Au4Ga3RhO8 [#194], temperature: 300, grain: 50
functional: Boltzmann equation in PET-MAD, on a structure that the potential relaxed and DFT didn't
share of the heat-carrying phonons' scattering that is by four-phonon collisions at 300 K by the Boltzmann equation in a learned potential: 7.7 %
free path beyond which half of the heat is carried at 300 K by the Boltzmann equation in a learned potential: 103.4 nm
lattice thermal conductivity along a at 300 K by the Boltzmann equation in a learned potential: 16.59 W/(m K)
lattice thermal conductivity along b at 300 K by the Boltzmann equation in a learned potential: 16.59 W/(m K)
lattice thermal conductivity along c at 300 K by the Boltzmann equation in a learned potential: 22.83 W/(m K)
mean lattice thermal conductivity in grains of 50 nm at 300 K by the Boltzmann equation in a learned potential: 6.78 W/(m K)